Calculated properties

monoclinic FePt4Ni2Pd in Pm by GGA-PBEsol (remark: another spin order may be lower) -> magnetic moment per formula unit 5.84 μB
trigonal Sr8LaMn in P-3m1 by r²SCAN -> magnetic moment per formula unit 0.75 μB
orthorhombic Li5WBr8 in Cmmm by r2SCAN+U -> magnetic moment per formula unit 0.00 μB
hexagonal NaGeAs in P63mc by r²SCAN -> magnetic moment per formula unit 0.00 μB
C18H19Br2FeN6O3S2 in Cc by optPBE-vdW (remark: another spin order may be lower) -> magnetic moment per formula unit 1.00 μB
orthorhombic Mn3InSn in Pnma by GGA-PBE (remark: another spin order may be lower) -> magnetic moment per formula unit 2.38 μB
rhombohedral Cr2Nb2O11 in R-3m by r2SCAN+U -> magnetic moment per formula unit 0.00 μB
AgSb2F12 in P-1 by r²SCAN -> magnetic moment per formula unit 0.00 μB
orthorhombic Mn2FeO5 in Cmcm by r2SCAN+U -> magnetic moment per formula unit 2.0 μB
NbFe2Au8 in C2/m by r²SCAN (remark: another spin order may be lower) -> magnetic moment per formula unit 6.51 μB
tetragonal praseodymium oxytelluride in I4/mmm by r²SCAN (remark: 4f moments left out) -> magnetic moment per formula unit 0.00 μB
YHfNi in Cmcm by r²SCAN -> magnetic moment per formula unit 0.00 μB
tetragonal LiYO2 by rev-vdW-DF2 -> magnetic moment per formula unit 0.00 μB
cubic LiMgAu2 in Fm-3m by r²SCAN -> magnetic moment per formula unit 0.00 μB
cubic VFeCoGe in F-43m by r2SCAN-L -> magnetic moment per formula unit 1.99 μB
triclinic Tl2CrUCl8 in P-1 by r2SCAN+U+rVV10 -> magnetic moment per formula unit 6.0 μB
ErPdSb in F-43m by HSE (remark: other calculations of this phase find no net moment) -> magnetic moment per formula unit 3.00 μB
monoclinic ZnTiWO6 in P21 by r²SCAN -> magnetic moment per formula unit 0.00 μB
Tl2BaSe2 in P-3m1 by r2SCAN+rVV10 -> magnetic moment per formula unit 0.00 μB
tetragonal MgMnGe in P4/nmm by r²SCAN -> magnetic moment per formula unit 0.00 μB
TaVC2 in I41/amd by r²SCAN -> magnetic moment per formula unit 0.00 μB
hexagonal GdMg2Cu9 in P63/mmc by r²SCAN -> magnetic moment per formula unit 0.00 μB
monoclinic K2TlYO4 in P2/m by r²SCAN -> magnetic moment per formula unit 0.00 μB
monoclinic TlNiVBr6 in C2 by r2SCAN+U+rVV10 -> magnetic moment per formula unit 0.00 μB